Calculated properties

The point defect Mg$_{\mathrm{Al}}$ in ZnInAlO$_4$ (No. 63) (under the most favorable growth conditions for the defect) was studied in r2SCAN with HSE06 band edges (remark: further charges may be stable), where its formation energy with the Fermi level at midgap equals 1.04 eV. Si on B's site in Cd2B2O5 (P-1) (site 2i at 0.33 0.33 0.66, in the growth that favours it most) was studied in r2SCAN with HSE06 band edges, where its formation energy with the Fermi level at midgap equals 0.54 eV. C on N's site in Ba2BN2F (Pnma) (site 4c at 0.31 0.25 0.74, in the growth that favours it most) was studied in r2SCAN with HSE06 band edges, where its formation energy with the Fermi level at midgap equals 1.42 eV. Within r2SCAN with HSE06 band edges, the point defect N$_{\mathrm{S}}$ in LaS$_2$ (lanthanum disulfide) (No. 62) (4c site at fractional coordinates (0.1, 0.25, 0.66), growth optimized for forming this defect) is found to have a formation energy with the Fermi level at midgap of 3.00 eV. The point defect H$_{\mathrm{i}}$ in BaSe$_3$ (barium triselenide) (No. 113) (under the most favorable growth conditions for the defect) was studied in r2SCAN+rVV10 with HSE06 band edges (remark: further charges may be stable), where its formation energy with the Fermi level at midgap equals 1.56 eV. Tm on Mg's site in Mg3Sb2 (P-3m1) (site 1a at 0 0 0, in the growth that favours it most) was studied in r2SCAN+rVV10 with HSE06 band edges, where its formation energy with the Fermi level at midgap equals 0.00 eV. Within r2SCAN+rVV10 with HSE06 band edges, the point defect V$_{\mathrm{Te}}$ in CsTmZnTe$_3$ (No. 63) (Wyckoff position 8f (0, 0.38, 0.55), at the chemical potential limit most favorable to the defect) (remark: further charges may be stable) is found to have a formation energy with the Fermi level at midgap of 1.66 eV. The point defect Cl$_{\mathrm{S}}$ in AsS (arsenic monosulfide) (No. 60) (Wyckoff 8d, x = 0.13, y = 0.12, z = 0.45, optimal growth conditions for forming this defect) was studied in r2SCAN+rVV10 with HSE06 band edges (remark: further charges may be stable), where its formation energy with the Fermi level at midgap equals 0.67 eV. Within r2SCAN+rVV10 with HSE06 band edges, the point defect Zr$_{\mathrm{Y}}$ in YGaS$_3$ (No. 40) (under the most favorable growth conditions for the defect) (remark: further charges may be stable) is found to have a formation energy with the Fermi level at midgap of 0.09 eV. The point defect V$_{\mathrm{Hf}}$ in ordered Hf$_{0.5}$Ti$_{0.5}$O$_2$ (No. 2) (under the most favorable growth conditions for the defect) was studied in r2SCAN with HSE06 band edges, where its formation energy with the Fermi level at midgap equals 3.80 eV. Se vacancy in AgCuHgSiSe4 (I-4) (in the growth that favours it most) was studied in r2SCAN with HSE06 band edges, where its formation energy with the Fermi level at midgap equals 1.08 eV. The point defect H$_{\mathrm{i}}$ in KBi$_2$CuS$_4$ (No. 36) (under the most favorable growth conditions for the defect) was studied in r2SCAN with HSE06 band edges (remark: further charges may be stable), where its formation energy with the Fermi level at midgap equals 0.88 eV. The point defect Zn$_{\mathrm{Be}}$ in BeZnGe$_2$As$_4$ (No. 82) (under the most favorable growth conditions for the defect) was studied in r2SCAN with HSE06 band edges, where its formation energy with the Fermi level at midgap equals 0.04 eV. The point defect F$_{\mathrm{O}}$ in orthorhombic lanthanum lutetium oxide (4c site at fractional coordinates (0.45, 0.25, 0.62), growth optimized for forming this defect) was studied in r2SCAN with HSE06 band edges (remark: further charges may be stable), where its formation energy with the Fermi level at midgap equals -0.57 eV. The point defect Se$_{\mathrm{Te}}$ in skutterudite Co$_2$Ge$_3$Te$_3$ (No. 148) (Wyckoff position 18f (0.05, 0.6, 0.6), at the chemical potential limit most favorable to the defect) was studied in r2SCAN with HSE06 band edges, where its formation energy with the Fermi level at midgap equals 0.18 eV. The point defect Li$_{\mathrm{Hg}}$ in ordered Hg$_{0.125}$Cd$_{0.875}$Te (No. 216) (under the most favorable growth conditions for the defect) was studied in r2SCAN+rVV10 with HSE06 band edges, where its formation energy with the Fermi level at midgap equals 0.24 eV. Interstitial Li in LiSbF6 (R-3) (in the growth that favours it most) was studied in r2SCAN with HSE06 band edges (remark: further charges may be stable), where its formation energy with the Fermi level at midgap equals -0.86 eV. Within r2SCAN+rVV10 with HSE06 band edges, the point defect V$_{\mathrm{Ag}}$ in AgMg$_2$InSe$_4$ (No. 121) (under the most favorable growth conditions for the defect) (remark: further charges may be stable) is found to have a formation energy with the Fermi level at midgap of 0.60 eV. Within r2SCAN+rVV10 with HSE06 band edges, Nd on Sr's site in rock-salt SrSe (Fm-3m) (in the growth that favours it most) (remark: further charges may be stable) is found to have a formation energy with the Fermi level at midgap of -0.77 eV. Within r2SCAN with HSE06 band edges, the point defect V$_{\mathrm{Sr}}$ in Sr$_2$TiO$_3$F$_2$ (No. 129) (2c site at fractional coordinates (0.25, 0.25, 0.4), growth optimized for forming this defect) (remark: further charges may be stable) is found to have a formation energy with the Fermi level at midgap of -0.21 eV. Within r2SCAN with HSE06 band edges, Al on Si's site in MgSiP2 (Pna21) (in the growth that favours it most) (remark: further charges may be stable) is found to have a formation energy with the Fermi level at midgap of 0.43 eV. Within r2SCAN with HSE06 band edges, interstitial H in Mg6SnO8 (Fm-3m) (in the growth that favours it most) (remark: further charges may be stable; The perfect crystal gains by a distortion that a defect or a carrier set off in another calculation, so it is probably unstable at 0 K, and these numbers are for the undistorted form) is found to have a formation energy with the Fermi level at midgap of 0.62 eV. The point defect Co$_{\mathrm{Cu}}$ in AgCuS (silver copper sulfide) (No. 62) (under the most favorable growth conditions for the defect) was studied in r2SCAN with HSE06 band edges, where its formation energy with the Fermi level at midgap equals 1.17 eV. Within r2SCAN with HSE06 band edges, the point defect F$_{\mathrm{O}}$ in Cd$_2$OSe (No. 122) (under the most favorable growth conditions for the defect) (remark: Its formation energy is below zero at every Fermi level, so either the crystal takes up this defect in bulk, or a competing phase that would limit it isn't listed) is found to have a formation energy with the Fermi level at midgap of -0.65 eV.